DFT results

D022 InPd3, -3% uniaxial strain along [100]
functional: PBEsol
mean density of states in a window of roughly ±0.2 eV centred on EF: 0.499 states/eV per atom
mean magnitude of the group velocity on the Fermi surface: 5.455 10⁵ m/s
strain-induced change in total energy: 4.628 meV atom⁻¹
uniaxial stress (+ tensile, − compressive): -2.878 GPa

A15 SnV3 [Pm-3n, #223]
functional: r2SCAN
mean density of states in a window of roughly ±0.2 eV centred on EF: 1.425 states/eV per atom

Nb6PtGa [I4/mmm], (100) surface, 11.9 Å film
functional: r2SCAN
mean density of states in a window of roughly ±0.2 eV centred on EF: 0.967 states/eV per atom

Zr3SiSe [Cmcm, #63], +0.8% biaxial strain in the (001) plane
functional: LDA
mean density of states in a window of roughly ±0.2 eV centred on EF: 0.658 states/eV per atom

FeB (iron monoboride) [P-6m2, #187], +0.75% biaxial strain in the (11-20) plane
functional: WC
mean density of states in a window of roughly ±0.2 eV centred on EF: 0.446 states/eV per atom
mean magnitude of the group velocity on the Fermi surface: 3.592 10⁵ m/s

AlRu4Nb2Ti [R-3m, #166], +1% biaxial strain in the (0001) plane
functional: HSE06
mean density of states in a window of roughly ±0.2 eV centred on EF: 0.217 states/eV per atom
strain-induced change in total energy: 4.064 meV atom⁻¹
half-trace of the in-plane stress tensor (compression negative): 4.407 GPa

Co4IrSc [F-43m, #216]
functional: HSE06
mean density of states in a window of roughly ±0.2 eV centred on EF: 0.474 states/eV per atom
spin polarisation in the vicinity of the Fermi level: -42.75 %
highest spin moment of any atom: 2.121 Bohr magnetons

MnPtCo2 [Pmmm, #47]
functional: LDA
remark: not the ground state; doubtful
mean density of states in a window of roughly ±0.2 eV centred on EF: 1.401 states/eV per atom
mean magnitude of the group velocity on the Fermi surface: 2.627 10⁵ m/s
spin polarisation in the vicinity of the Fermi level: -8.22 %
Voigt–Reuss–Hill shear modulus: 160.0 GPa
aggregate Young's modulus Y (VRH): 399.9 GPa
isotropic Poisson ratio (VRH): 0.250

LaIr2B2C [I4/mmm], (100) surface, 7.7 Å film
functional: rev-vdW-DF2
mean density of states in a window of roughly ±0.2 eV centred on EF: 0.463 states/eV per atom

Al2NiTi [Cmcm, #63]
functional: BEEF-vdW
remark: doubtful: the average over energy may be far from the value at the Fermi level itself, and can even change the other way
mean density of states in a window of roughly ±0.2 eV centred on EF: 0.626 states/eV per atom

Pt3PdCo4 [Cm, #8], +1.5% shear strain between [100] and [010]
functional: r2SCAN
mean density of states in a window of roughly ±0.2 eV centred on EF: 0.699 states/eV per atom
spin polarisation in the vicinity of the Fermi level: -65.78 %
highest spin moment of any atom: 2.138 Bohr magnetons

SnWV6 [Pm-3, #200], on the lattice of V6WGe
functional: HSE06
mean density of states in a window of roughly ±0.2 eV centred on EF: 0.508 states/eV per atom

YCo2Ag [P4/mmm], on the lattice of ScCo2Ag
functional: WC
mean density of states in a window of roughly ±0.2 eV centred on EF: 0.983 states/eV per atom
mean magnitude of the group velocity on the Fermi surface: 2.515 10⁵ m/s
spin polarisation in the vicinity of the Fermi level: -82.51 %
highest spin moment of any atom: 0.898 Bohr magnetons

Co3Fe5(100) [I4/mmm, #139], 4.0 Å film
functional: WC
mean density of states in a window of roughly ±0.2 eV centred on EF: 0.890 states/eV per atom
highest spin moment of any atom: 2.734 Bohr magnetons

AlSc5Te4 [I4/m, #87], at 0.5 GPa
functional: r2SCAN
mean density of states in a window of roughly ±0.2 eV centred on EF: 0.481 states/eV per atom

IrGe2(110) [Fm-3m, #225], 16.7 Å film
functional: v2-sregTM
mean density of states in a window of roughly ±0.2 eV centred on EF: 0.420 states/eV per atom